Calculated properties

compound	space group	theory	result
CaC6	P63/mmc	r²SCAN	unscreened Drude plasma energy 5.99 eV; lowest unscreened intraband plasma energy over electric-field directions 3.40 eV; lowest volume plasmon energy E_p 3.94 eV; above-plasmon transparency window width 0.00 eV; −Re(ε)/Im(ε) at a wavelength of 633 nm 2.8; solar energy absorption of an opaque layer 29 %
cubic Ti2ReOs	Fm-3m	r²SCAN	unscreened Drude plasma energy 6.53 eV; lowest volume plasmon energy E_p 12.66 eV; solar energy absorption of an opaque layer 43 %; luminous transmittance of a 10 nm thick film 17 %; mean ε2 over 800–2500 nm (interband only, no Drude term) 16
orthorhombic VRh2Cu	Pmmn	r²SCAN	unscreened Drude plasma energy 3.26 eV; lowest unscreened intraband plasma energy over electric-field directions 2.96 eV; lowest volume plasmon energy E_p 9.23 eV; solar energy absorption of an opaque layer 34 %; luminous transmittance of a 10 nm thick film 8 %; hyperbolic spectral bandwidth Δ(ħω) 0.00 eV
orthorhombic TiVW14	Cmmm	r²SCAN	unscreened Drude plasma energy 5.95 eV; lowest unscreened intraband plasma energy over electric-field directions 5.85 eV; lowest volume plasmon energy E_p 16.00 eV; −Re(ε)/Im(ε) at a wavelength of 633 nm 0.04; solar energy absorption of an opaque layer 37 %; luminous transmittance of a 10 nm thick film 19 %
orthorhombic SrMnN3	Cmcm	r²SCAN	unscreened Drude plasma energy 2.17 eV; lowest unscreened intraband plasma energy over electric-field directions 0.75 eV; lowest volume plasmon energy E_p 10.34 eV; solar energy absorption of an opaque layer 55 %; luminous transmittance of a 10 nm thick film 35 %; hyperbolic spectral bandwidth Δ(ħω) 0.00 eV
monoclinic MgIn4Sn	C2/c	r²SCAN	unscreened Drude plasma energy 6.64 eV; lowest unscreened intraband plasma energy over electric-field directions 6.42 eV; lowest volume plasmon energy E_p 11.62 eV; −Re(ε)/Im(ε) at a wavelength of 633 nm 1.9; solar energy absorption of an opaque layer 13 %; luminous transmittance of a 10 nm thick film 13 %
tetragonal TaAuZn2	P4/mmm	r²SCAN	unscreened Drude plasma energy 5.47 eV; lowest unscreened intraband plasma energy over electric-field directions 4.59 eV; lowest volume plasmon energy E_p 15.99 eV; −Re(ε)/Im(ε) at a wavelength of 633 nm 0.36; solar energy absorption of an opaque layer 38 %; luminous transmittance of a 10 nm thick film 27 %
hexagonal Y2WIr3	P63/mmc	r²SCAN	unscreened Drude plasma energy 3.95 eV; lowest unscreened intraband plasma energy over electric-field directions 3.16 eV; lowest volume plasmon energy E_p 15.98 eV; solar energy absorption of an opaque layer 43 %; luminous transmittance of a 10 nm thick film 18 %; hyperbolic spectral bandwidth Δ(ħω) 0.00 eV
monoclinic Ta4W5Mo4	C2/m	r²SCAN	unscreened Drude plasma energy 6.21 eV; lowest unscreened intraband plasma energy over electric-field directions 5.90 eV; lowest volume plasmon energy E_p 15.38 eV; −Re(ε)/Im(ε) at a wavelength of 633 nm 0.09; solar energy absorption of an opaque layer 35 %; luminous transmittance of a 10 nm thick film 18 %
Sr3Ag2In7	R-3m	r²SCAN	unscreened Drude plasma energy 5.04 eV; lowest unscreened intraband plasma energy over electric-field directions 4.05 eV; lowest volume plasmon energy E_p 10.53 eV; −Re(ε)/Im(ε) at a wavelength of 633 nm 0.72; solar energy absorption of an opaque layer 30 %; luminous transmittance of a 10 nm thick film 27 %
tetragonal Sc3Pd12Ga	P4/mmm	r²SCAN	unscreened Drude plasma energy 3.81 eV; lowest unscreened intraband plasma energy over electric-field directions 3.15 eV; lowest volume plasmon energy E_p 9.16 eV; solar energy absorption of an opaque layer 43 %; luminous transmittance of a 10 nm thick film 12 %; hyperbolic spectral bandwidth Δ(ħω) 0.00 eV
tetragonal Y5Ir2Ag	I4/mcm	r²SCAN	unscreened Drude plasma energy 2.22 eV; lowest unscreened intraband plasma energy over electric-field directions 2.02 eV; lowest volume plasmon energy E_p 12.24 eV; −Re(ε)/Im(ε) at a wavelength of 633 nm 0.33; solar energy absorption of an opaque layer 40 %; luminous transmittance of a 10 nm thick film 29 %
trigonal Pd2Zn	P-3m1	r²SCAN	unscreened Drude plasma energy 4.65 eV; lowest unscreened intraband plasma energy over electric-field directions 4.47 eV; −Re(ε)/Im(ε) at a wavelength of 633 nm 0.33; solar energy absorption of an opaque layer 37 %; luminous transmittance of a 10 nm thick film 26 %; hyperbolic spectral bandwidth Δ(ħω) 0.00 eV
YMnIr	Imma	r²SCAN	unscreened Drude plasma energy 3.77 eV; lowest unscreened intraband plasma energy over electric-field directions 3.65 eV; lowest volume plasmon energy E_p 12.90 eV; −Re(ε)/Im(ε) at a wavelength of 633 nm 0.06; solar energy absorption of an opaque layer 43 %; luminous transmittance of a 10 nm thick film 25 %
cubic WTeS	F-43m	r²SCAN	unscreened Drude plasma energy 2.04 eV; lowest volume plasmon energy E_p 20.91 eV; solar energy absorption of an opaque layer 64 %; luminous transmittance of a 10 nm thick film 50 %; mean ε2 over 800–2500 nm (interband only, no Drude term) 14
orthorhombic Mo3Cr5	Cmmm	r²SCAN	unscreened Drude plasma energy 4.68 eV; lowest unscreened intraband plasma energy over electric-field directions 4.56 eV; lowest volume plasmon energy E_p 10.73 eV; solar energy absorption of an opaque layer 41 %; luminous transmittance of a 10 nm thick film 11 %; hyperbolic spectral bandwidth Δ(ħω) 0.00 eV
orthorhombic HfMnAl2	Cmcm	r²SCAN	unscreened Drude plasma energy 3.24 eV; lowest unscreened intraband plasma energy over electric-field directions 2.79 eV; lowest volume plasmon energy E_p 16.75 eV; solar energy absorption of an opaque layer 45 %; luminous transmittance of a 10 nm thick film 21 %; hyperbolic spectral bandwidth Δ(ħω) 0.00 eV
RhTe5	Cmmm	r2SCAN+rVV10	unscreened Drude plasma energy 5.33 eV; lowest unscreened intraband plasma energy over electric-field directions 1.69 eV; lowest volume plasmon energy E_p 5.60 eV; −Re(ε)/Im(ε) at a wavelength of 633 nm 0.64; solar energy absorption of an opaque layer 28 %; luminous transmittance of a 10 nm thick film 22 %
rhombohedral Ca3PdPt6B2	R-3m	r²SCAN	unscreened Drude plasma energy 3.30 eV; lowest unscreened intraband plasma energy over electric-field directions 2.86 eV; −Re(ε)/Im(ε) at a wavelength of 633 nm 0.52; solar energy absorption of an opaque layer 39 %; luminous transmittance of a 10 nm thick film 30 %; hyperbolic spectral bandwidth Δ(ħω) 0.00 eV
orthorhombic Sc2Pt3Si2	Pbam	r²SCAN	unscreened Drude plasma energy 1.92 eV; lowest unscreened intraband plasma energy over electric-field directions 1.23 eV; lowest volume plasmon energy E_p 19.29 eV; interband transition threshold 0.71 eV; solar energy absorption of an opaque layer 51 %; luminous transmittance of a 10 nm thick film 19 %
rhombohedral LaMg2Ni9	R-3m	r²SCAN	unscreened Drude plasma energy 3.10 eV; lowest unscreened intraband plasma energy over electric-field directions 2.75 eV; lowest volume plasmon energy E_p 11.54 eV; −Re(ε)/Im(ε) at a wavelength of 633 nm 0.34; solar energy absorption of an opaque layer 35 %; luminous transmittance of a 10 nm thick film 21 %
orthorhombic MgInGa	Amm2	r²SCAN	unscreened Drude plasma energy 8.72 eV; lowest unscreened intraband plasma energy over electric-field directions 8.50 eV; lowest volume plasmon energy E_p 12.25 eV; −Re(ε)/Im(ε) at a wavelength of 633 nm 1.9; solar energy absorption of an opaque layer 13 %; luminous transmittance of a 10 nm thick film 14 %
hexagonal Ta3AsS3	P63/m	r²SCAN	unscreened Drude plasma energy 2.24 eV; lowest unscreened intraband plasma energy over electric-field directions 1.36 eV; lowest volume plasmon energy E_p 21.14 eV; solar energy absorption of an opaque layer 59 %; luminous transmittance of a 10 nm thick film 34 %; hyperbolic spectral bandwidth Δ(ħω) 0.00 eV
Cu2AuAlSe4	I-42m	r²SCAN	unscreened Drude plasma energy 2.94 eV; lowest volume plasmon energy E_p 1.93 eV; above-plasmon transparency window width 1.10 eV; solar energy absorption of an opaque layer 55 %; luminous transmittance of a 10 nm thick film 92 %; hyperbolic spectral bandwidth Δ(ħω) 0.00 eV